Simulation summary

## RbIrBiO6 [P312]
MACE-MPA-0 (machine-learned potential) results
remark: without LO-TO splitting
highest-frequency Γ mode without LO–TO splitting: 570 1/cm

## TlTbTe2 [R-3m]
r2SCAN+rVV10 results
remark: without LO-TO splitting
highest-frequency Γ mode without LO–TO splitting: 143 1/cm

## CaRuNiGa2 [I-4m2]
HSE06 results
remark: without LO-TO splitting
highest-frequency Γ mode without LO–TO splitting: 294 1/cm

## Fe2P2O7 [C2/m]
PBEsol results
remark: without LO-TO splitting
highest-frequency Γ mode without LO–TO splitting: 1124 1/cm

## MgTa2Pt4Zn [R-3m]
PBEsol results
remark: without LO-TO splitting
highest-frequency Γ mode without LO–TO splitting: 337 1/cm

## SiP2O7 [P2_1/c]
r2SCAN results
remark: without LO-TO splitting
highest-frequency Γ mode without LO–TO splitting: 1294 1/cm
experiment: SiP2O7 (cubic, Pa-3): highest zone-centre phonon = 1234 cm⁻¹ (polycrystal, Ag mode, Raman spectroscopy)

## SrAg5 [P6/mmm], +3% biaxial strain in the (11-20) plane, other dimensions held
PBEsol results
remark: without LO-TO splitting
highest-frequency Γ mode without LO–TO splitting: 177 1/cm

## Rh2Cu3 [R-3m]
MACE-MPA-0 (machine-learned potential) results
remark: without LO-TO splitting
highest-frequency Γ mode without LO–TO splitting: 316 1/cm